Computed values

[r2SCAN] WIr2 in Cmcm: energy above the convex hull = 23 meV per atom, crystal binding energy relative to isolated atoms = 7.75 eV per atom, density of states at the Fermi level = 0.59 per eV per atom, unrenormalized Sommerfeld coefficient γ_0 = 4.17 mJ/(mol K²), calculated density = 21.53 g cm⁻³, formation enthalpy with spin-orbit coupling = -0.339 eV per atom
[r2SCAN] MgGa8Al2 in P-1: energy above the convex hull = 108 meV per atom, crystal binding energy relative to isolated atoms = 2.81 eV per atom, density of states at the Fermi level = 0.35 per eV per atom, unrenormalized Sommerfeld coefficient γ_0 = 9.2 mJ/(mol K²), calculated density = 5.47 g cm⁻³
[PBEsol+DMFT] Ni₂Si₃ in P6₃/mmc: electronic specific heat coefficient = 3.220 mJ/(mol K²)
[r2SCAN] Cr5Rh6As in Immm: energy above the convex hull = 0.0 meV per atom, crystal binding energy relative to isolated atoms = 4.66 eV per atom, density of states at the Fermi level = 0.61 per eV per atom, unrenormalized Sommerfeld coefficient γ_0 = 17.2 mJ/(mol K²), calculated density = 9.64 g cm⁻³
[r2SCAN] ordered TiGa₁.₅Al₁.₅ in Pmmm: energy above the convex hull = 57 meV per atom, crystal binding energy relative to isolated atoms = 3.96 eV per atom, density of states at the Fermi level = 0.54 per eV per atom, unrenormalized Sommerfeld coefficient γ_0 = 5.08 mJ/(mol K²), calculated density = 5.24 g cm⁻³
[r2SCAN] TmV6Sn6 in P6/mmm (remark: 4f levels left out): energy above the convex hull = 0.0 meV per atom, density of states at the Fermi level = 0.30 per eV per atom, unrenormalized Sommerfeld coefficient γ_0 = 9.2 mJ/(mol K²), calculated density = 8.29 g cm⁻³, formation enthalpy with spin-orbit coupling = -0.254 eV per atom
[PET-MAD, harmonic, on a structure that the potential relaxed and DFT didn't] Cu3ScO3 in P2/c: ω_upper/ω_lower of the lowest phonon gap (MLIP, 1 if none) = 1, MLIP zero-point energy E_ZPE = 54.6 meV per atom, harmonic lattice entropy at 298 K from ML force field phonons = 185.5 J/(mol K)
[r2SCAN] Ca16Mg12Al in Cm: energy above the convex hull = 63 meV per atom, crystal binding energy relative to isolated atoms = 2.02 eV per atom, density of states at the Fermi level = 0.78 per eV per atom, unrenormalized Sommerfeld coefficient γ_0 = 53.4 mJ/(mol K²), calculated density = 1.70 g cm⁻³
[PBEsol+DMFT] Ga₃Co₄V in Cmmm, ordering with Cmmm symmetry, 42% of pairs unlike: electronic specific heat coefficient = 36.984 mJ/(mol K²)
[PET-OMAD-S (machine-learned potential)] ScAgS₂ in P3m1 (remark: doubtful: the result may have an error that comes from the set-up or the analysis): constant-pressure heat capacity at 300 K = 93.08 J/(mol K)
[r2SCAN] Al₄Pt₂Hf₃ in C2/m: energy above the convex hull = 94 meV per atom, crystal binding energy relative to isolated atoms = 5.81 eV per atom, density of states at the Fermi level = 0.48 per eV per atom, unrenormalized Sommerfeld coefficient γ_0 = 10.17 mJ/(mol K²), calculated density = 11.05 g cm⁻³, formation enthalpy with spin-orbit coupling = -0.832 eV per atom
[PBEsol+DMFT] B2 rhodium aluminide (RhAl) in Pm3̄m, -1% [110] uniaxial strain: electronic specific heat coefficient = 1.206 mJ/(mol K²)
[PET-MAD, harmonic, on a structure that the potential relaxed and DFT didn't] WSc₂O₅ in P2₁/c: ω_upper/ω_lower of the lowest phonon gap (MLIP, 1 if none) = 1, MLIP zero-point energy E_ZPE = 68.6 meV per atom, harmonic lattice entropy at 298 K from ML force field phonons = 134.4 J/(mol K)
[r2SCAN] MnNb₈ in I4/mmm: energy above the convex hull = 26 meV per atom, crystal binding energy relative to isolated atoms = 6.06 eV per atom, density of states at the Fermi level = 1.14 per eV per atom, unrenormalized Sommerfeld coefficient γ_0 = 24.12 mJ/(mol K²), calculated density = 8.40 g cm⁻³
[r²SCAN+rVV10] amorphous In₂O₃-SnO₂-Al₂O₃ (38.8 mol% In₂O₃ and 16.3 mol% Al₂O₃, balance SnO₂) (remark: a learned potential made the glass): phonon entropy at 300 K = 2.36 k_B per atom, zero-point energy = 69.1 meV per atom
[r2SCAN] FeOSe in P2₁/c: vib. entropy (50 K) = 7.2 J/(mol K), vib. entropy (100 K) = 26.1 J/(mol K), vib. entropy (200 K) = 61.5 J/(mol K), vib. entropy (298 K) = 87.6 J/(mol K), vib. entropy (600 K) = 137.1 J/(mol K), vib. entropy (1000 K) = 174.6 J/(mol K)
[PBEsol+DMFT] ZrMoSe2Te2 in P-6m2: electronic specific heat coefficient = 9.960 mJ/(mol K²)
[r2SCAN] Ti2Pt2InBi in I-42d: constant-volume heat capacity at 50 K = 48.0 J/(mol K), constant-volume heat capacity at 100 K = 100.2 J/(mol K), constant-volume heat capacity at 200 K = 133.8 J/(mol K), constant-volume heat capacity at 298 K = 142.2 J/(mol K), constant-volume heat capacity at 600 K = 147.6 J/(mol K), constant-volume heat capacity at 1000 K = 148.8 J/(mol K)
[r²SCAN+rVV10] Ba3SeF3 in R-3: constant-volume heat capacity at 50 K = 65.8 J/(mol K), constant-volume heat capacity at 100 K = 124.6 J/(mol K), constant-volume heat capacity at 200 K = 158.9 J/(mol K), constant-volume heat capacity at 298 K = 167.3 J/(mol K), constant-volume heat capacity at 600 K = 172.9 J/(mol K), constant-volume heat capacity at 1000 K = 173.6 J/(mol K)
[r2SCAN] PdRh₂Y₂ in P4/mbm: energy above the convex hull = 74 meV per atom, crystal binding energy relative to isolated atoms = 5.43 eV per atom, density of states at the Fermi level = 0.35 per eV per atom, unrenormalized Sommerfeld coefficient γ_0 = 4.10 mJ/(mol K²), calculated density = 8.29 g cm⁻³
[r2SCAN] RhNb₅Ta₆ in Immm: energy above the convex hull = 19 meV per atom, crystal binding energy relative to isolated atoms = 7.23 eV per atom, density of states at the Fermi level = 0.93 per eV per atom, unrenormalized Sommerfeld coefficient γ_0 = 26.2 mJ/(mol K²), calculated density = 13.03 g cm⁻³, formation enthalpy with spin-orbit coupling = -0.126 eV per atom
[r2SCAN] AuAl₂ with 4 of 14 Al atoms replaced by Zn: volume change on formation from the elements = 12.1 %, heat of formation (ΔH_form) = -0.386 eV/atom, energy above competing phases = 0.016 eV/atom
[a learned potential, harmonic, on a structure that the potential relaxed and DFT didn't] Na2CuZrO4 in C2/m: ω_upper/ω_lower of the lowest phonon gap (MLIP, 1 if none) = 1, MLIP zero-point energy E_ZPE = 58.3 meV per atom, harmonic lattice entropy at 298 K from ML force field phonons = 163.2 J/(mol K)
[r²SCAN+rVV10] Ag₂NiBa₈ in C2/m: energy above the convex hull = 51 meV per atom, crystal binding energy relative to isolated atoms = 2.68 eV per atom, density of states at the Fermi level = 0.69 per eV per atom, unrenormalized Sommerfeld coefficient γ_0 = 17.9 mJ/(mol K²), calculated density = 4.20 g cm⁻³